According to PET-OMat-S (machine-learned potential), scandium silver oxide (ScAg2O4) (space group I41/a) (biaxial ε∥ = +2%, (001) plane) has an energy relative to the unstrained cell of 6.619 meV/atom and a mean in-plane stress, positive in tension of 4.388 GPa.
At the HSE06 level, LiSbO3 (space group Pnna) shows a calculated band gap of 4.35 eV.
At the r2SCAN level, TiRuP (space group P-62m) shows a mean phonon frequency (Ti) of 202 cm-1, a mean phonon frequency (Ru) of 172 cm-1 and a mean phonon frequency (P) of 329 cm-1.
At the TASK level, Mg3ZnInAsSe4 (space group R3m) shows a calculated excess of the least direct gap over the band gap in TASK of 0.00 eV.
At the r2SCAN+rVV10 with HSE06 band edges level, Li_Mg in magnesium cadmium selenide (MgCd3Se4) (space group P-43m) (at the chemical potential limit most favorable to the defect) (remark: further charges may be stable) shows a formation energy with Fermi level at valence band top (charge +1) of 1.13 eV, a formation energy with Fermi level at valence band top (charge 0) of 1.04 eV and a formation energy with Fermi level at valence band top (charge -1) of 1.42 eV.
At the r2SCAN level, HfNi9Ga2 (space group P4/mmm) shows a states at the Fermi level per eV per atom of its element (Hf 5d) of 0.16, a states at the Fermi level per eV per atom of its element (Ni 3d) of 0.70, a states at the Fermi level per eV per atom of its element (Ga 4s) of 0.029 and a states at the Fermi level per eV per atom of its element (Ga 4p) of 0.10.
According to r2SCAN, Y4Ga2Te (space group I-42d) has a states at the Fermi level of 0.18 per eV per atom.
At the HSE06 level, Sr3Sc2O5Te (space group P4/mmm) shows an energy of formation of -3.07 eV/atom.
At the r2SCAN+U level, Sr2MnGe2O7 melilite shows a bulk modulus of 80 GPa.
At the r2SCAN level, zirconium titanium nitride (ZrTi3N) (space group Cmcm) shows a mean ε2 of the transitions between bands from 800 to 2500 nm of 36.1, a mean absorption of a small sphere in water from 700 to 1350 nm of 4.33 μm² per μm³ and a mean absorption of a small sphere in water from 400 to 700 nm of 13.7 μm² per μm³.
According to r2SCAN, Y5Ge3 (space group P63/mcm) has a resistivity times mean free path along worst axis of 53.1 ×10⁻¹⁶ Ω m².
At the r2SCAN+SOC level, Ba3In(BO3)3 (space group R-3) shows a valence spin splitting of 0.00 meV, a valence spin splitting coefficient α of 0.00 eV Å, a conduction spin splitting of 0.00 meV and a conduction spin splitting coefficient α of 0.00 eV Å.
At the r2SCAN level, the (110) surface of Y3ScAg4 (space group P4/mmm) (ending in Y3ScAg4 over Y3ScAg4) shows an outer atoms move out from slab middle (Y) of 0.07 Å, an outer atoms move out from slab middle (Sc) of -0.20 Å and an outer atoms move out from slab middle (Ag) of -0.21 Å.
According to PBEsol, AlGa3N3P (space group Cm) has a density of states within about 0.2 eV of the Fermi level of 0.034 states/eV per atom.
At the HSE06+SOC level, negative charge carriers (e⁻) in bismuth indium sulfide (BiInS) (space group C2/m) shows a Seebeck coefficient at 600 K (doping 1e+18 per cm³) of -300 μV/K, a Seebeck coefficient at 600 K (doping 1e+19 per cm³) of -221 μV/K and a Seebeck coefficient at 600 K (doping 1e+20 per cm³) of -83 μV/K.
At the PBE0 level, the B_Al–C_N center in w-AlN shows a metastable transition level above valence band (+2/+1) of 1.53 eV and a metastable transition level above valence band (+1/0) of 1.48 eV.
At the r2SCAN level, AgAsS2O8 (space group R-3) (remark: has imaginary modes) shows a most imaginary phonon frequency of -161 cm-1, a highest phonon frequency of 1255 cm-1 and a highest longitudinal phonon frequency at gamma of 1255 cm-1.
According to r2SCAN, Ca3Be2(HPO4)2(PO4)2·4H2O (space group P-1) has an energy above hull of 0.0 meV/atom, a cohesive energy of 4.98 eV/atom and a density of 2.58 g/cm³. In the lab, Ca3Be2(HPO4)2(PO4)2·4H2O (P-1) shows a density of 2.56 g/cm³ (parafransoletite, X-ray cell).
According to MACE-MPA-0 (machine-learned potential), Si2Ge3C (space group Imm2) (biaxial ε∥ = +0.5%, (001) plane) has a lowest optical phonon at the zone centre (negative if imaginary) of 100.3 cm⁻¹.
At the r2SCAN level, the Sc-Mg-Pd-Pt compound Sc5Mg2Pd2Pt (space group P4/mbm) shows a states at the Fermi level of 0.68 per eV per atom.
At the HSE06 level, AgGa2AsSe2 (space group I-4m2) shows a complexity factor of the holes in HSE06 of 0.7, a hole mass in HSE06, in the lightest direction of 0.50 mₑ, a hole mass in HSE06, in the heaviest direction of 0.72 mₑ, a least vertical distance from the holes' band to the next, near its edge, in HSE06 of 0.12 eV, an assured complexity factor of the holes in HSE06 of 0.7 and an assured density-of-states mass of the holes in HSE06 of 0.42 mₑ.
According to r2SCAN+SOC, hole transport in Al4Sb3As (space group P-43m) (remark: The undoped crystal's own electrons and holes change the coefficient by 10 μV/K or more up to 10¹⁸ per cm³ at 900 K, and the second set's often at heavier doping and lower temperature too. Those values hang on the gap, and on giving electrons and holes the same relaxation time. r2SCAN usually makes a gap too narrow. HSE06 gives these bands a gap of 1.23 eV) has a Seebeck coefficient at 300 K (doping 1e+18 per cm³) of 443 μV/K, a Seebeck coefficient at 300 K (doping 1e+19 per cm³) of 250 μV/K, a Seebeck coefficient at 300 K (doping 1e+20 per cm³) of 97 μV/K and a Seebeck coefficient at 300 K (doping 1e+21 per cm³) of 33 μV/K.
According to r2SCAN+rVV10, CsScGe2Br8 (space group P-3) has an electron density of states mass of 8.3 m_e, an effective density of conduction states at 300 K of 6e+20 per cm³, a distance to the next conduction band of 0.10 eV, a hole mass of 1.7 m_e, a hole density of states mass of 5.9 m_e and an effective density of valence states at 300 K of 3.6e+20 per cm³.
At the r2SCAN level, Ca5Al2 (space group R-3m) shows a states at the Fermi level of 0.27 per eV per atom.
According to r2SCAN, LiGeTe2 (space group P-1) has a volume of 29.3 Å³/atom.
According to r2SCAN, niobium oxide (Nb4O5) (space group Cmmm) has a shear modulus of 116 GPa and a Young's modulus of 297 GPa.
According to r2SCAN, calcium iron ruthenium arsenide (CaFeRuAs2) (space group I-4m2) has a field gradient Vzz (Ca) of -0.99 ×10²¹ V/m², a field gradient's asymmetry (Ca) of 0.14, a quadrupole coupling size (Ca) of 0.974 MHz, a highest NQR line (Ca) of 0.208 MHz, a field gradient Vzz (Fe) of 2.12 ×10²¹ V/m² and a field gradient's asymmetry (Fe) of 0.08.
At the PBEsol level, TaRh (space group P4/mmm) shows a volume of 15.4 Å³/atom.
At the r2SCAN level, chromium iron aluminum carbide (CrFe2AlC) (space group P4/mmm) shows an electrons per atom (filled shells, Cr 3d) of 5.3, a band centre from the Fermi level (filled shells, Cr 3d) of -2.24 eV, an electrons per atom (filled shells, Fe 3d) of 6.6, a band centre from the Fermi level (filled shells, Fe 3d) of -2.87 eV, an electrons per atom (filled shells, Al 3p) of 2.4 and a band centre from the Fermi level (filled shells, Al 3p) of -3.59 eV.
According to SevenNet-l3i5 (machine-learned potential), the W-Co-Al compound WCo2Al (space group Fm-3m) has an energy of formation of -0.28 eV/atom.
At the r2SCAN level, strontium palladium iridium oxide (SrPdIrO6) (space group P-31c) (temperature: 300 K) shows a lattice thermal conductivity of 6.3 W/(m K), an isotopically pure lattice thermal conductivity of 6.3 W/(m K), a lattice thermal conductivity in 100 nm grains of 4.5 W/(m K), a lattice thermal diffusivity of 2.8 mm²/s, an isochoric heat capacity of 2.24 MJ/(m³ K) and a heat capacity weighted anharmonic linewidth percent of frequency of 0.98.
According to r2SCAN+rVV10, LiAgCl4 (space group C2/c) has an electron mass (along [10−1]) of 0.95 m_e, an electron mass (along [101]) of 1.1 m_e and an electron mass (along b) of 4.2 m_e.